First-principles data

| Formula | Symmetry | Functional | Bulk modulus [GPa] |
|---|---|---|---|
| AlZr4N3 | P63/mmc | DFT (r2SCAN) | 190 |
| Ba2ZnSn | P21/m | DFT (r2SCAN) | 24 |
| tetragonal CsSrCl3 | - | r²SCAN+rVV10 | 24 |
| full-Heusler Co2FeGe | - | DFT (PBEsol) | 210 |
| L12 NdPt3 | - | DFT (PBEsol) | 181 |
| CaSc2S4 | Cmcm | DFT (r2SCAN) | 78 |
| Ta5Ru | P4/mmm | DFT (r2SCAN) | 225 |
| InGa3O6 | R3 | DFT (r2SCAN) | 212 |
| Ba7Al13 | P-3m1 | DFT (r2SCAN) | 40 |
| Sr6As3P | Cm | PET-OMAD-S (machine-learned potential) | 34 |
| AcNiRuO6 | P312 | r²SCAN+U | 149 |
| Li4PbO4 | Cmcm | DFT (r2SCAN) | 74 |
| CsNaMgSe2 | I-4m2 | PET-OMAD-S (machine-learned potential) | 20 |
| SrCaMg4 | F-43m | DFT (r2SCAN) | 29 |
| La2PdCu4Ge3 | P-4m2 | DFT (r2SCAN) | 106 |
| InGa2Sb3 | Cc | r²SCAN+rVV10 | 52 |
| Sr3Ca | Pmmm | DFT (r2SCAN) | 13 |
| ulexite (NaCaB5O6(OH)6·5H2O) | - | r²SCAN+rVV10 | 44 |
| Nd7Pt3 | P63mc | DFT (r2SCAN) | 55 |
| C24H48N2O2 | P-1 | r²SCAN+rVV10 | 12 |
| Au7Al3 | C2/m | PET-OMat-S (machine-learned potential) | 85 |
| YPdAu4 | F-43m | DFT (PBEsol) | 148 |
| LaY2Ga6 | P6/mmm | DFT (r2SCAN) | 79 |
| CH3Cl3Te | P21/c | r²SCAN+rVV10 | 12 |
| Tm5Si2Sb2 | Cmce | DFT (r2SCAN) | 69 |
| MgPtGe | F-43m | DFT (PBEsol) | 108 |
| PtAsSe4 | C2/m | r²SCAN+rVV10 | 35 |
| Cd2SnS3 | P-3m1 | DFT (LDA) | 84 |
| Ca2Mg6Sn3 | P-62m | DFT (r2SCAN) | 39 |
| Y7Zn | P4/mmm | DFT (r2SCAN) | 43 |
| CaLa2Bi9 | P4/mmm | r²SCAN+rVV10 | 56 |
| Mo4N3 | P63/mmc | DFT (r2SCAN) | 350 |